DFT results

BaHfSi3O9 [P-6c2], (0001) surface, ending in half a plane of BaHf over 3 O | DFT-r2SCAN | filled surface states above valence top: 0.71 eV | empty surface states below conduction bottom: 3.90 eV | tensile surface stress averaged over directions: -2.2 N/m
Ba$_2$Nb$_6$O$_{21}$Te$_2$ [C2/m], (111)-oriented surface, O-terminated, with O, Te, O, Ba and O beneath | DFT-r2SCAN | filled surface states above valence top: 0.21 eV | tensile surface stress averaged over directions: 1.4 N/m
gallium monoxide [Imm2], (010)-oriented surface, Ga-terminated, with 2 O beneath | DFT-r2SCAN | filled surface states above valence top: 0.67 eV | tensile surface stress averaged over directions: -1.1 N/m
C16H12CoN6S2 [C2/c], (201) surface, ending in H over S (out of C2HNS), H (out of C2HNS), C (out of CH), C2H, H (out of CHN), half a plane of H2N2, CN (out of CHN), C, H (out of CH), C, H, C2NS (out of C2HNS), Co, C2HN (out of C2HNS) and C | r2SCAN+rVV10 | filled surface states above valence top: 0.32 eV | tensile surface stress averaged over directions: 0.1 N/m
Hf3O3N2 [Cm], (010) surface, ending in Hf3O3N2 over Hf3O3N2 | DFT-r2SCAN | filled surface states above valence top: 0.67 eV | tensile surface stress averaged over directions: 1.8 N/m
Mg3Ta2O8 [C2/c], (110) surface, ending in 2 O over Mg | DFT-r2SCAN | filled surface states above valence top: 0.31 eV | tensile surface stress averaged over directions: 1.0 N/m
ScGd$_3$O$_6$ [R$\bar{3}$], (21$\bar{3}$4)-oriented surface, GdO-terminated, with GdO and O beneath | DFT-r2SCAN | filled surface states above valence top: 0.64 eV | empty surface states below conduction bottom: 1.10 eV | tensile surface stress averaged over directions: 0.2 N/m
selenium dioxide [P4$_2$/mbc], (100)-oriented surface, O-terminated, with SeO$_2$ beneath | r2SCAN+rVV10 | filled surface states above valence top: 0.13 eV | tensile surface stress averaged over directions: -0.2 N/m
Ni2V2O7 [P21/c], (100) surface, ending in O over O | r2SCAN+U | filled surface states above valence top: 0.43 eV | tensile surface stress averaged over directions: -0.2 N/m
rhodium trifluoride [R$\bar{3}$c], (01$\bar{1}$2)-oriented surface, terminated by a half-occupied layer of F, with F and Rh beneath | DFT-r2SCAN | filled surface states above valence top: 0.34 eV | empty surface states below conduction bottom: 0.64 eV | tensile surface stress averaged over directions: 0.5 N/m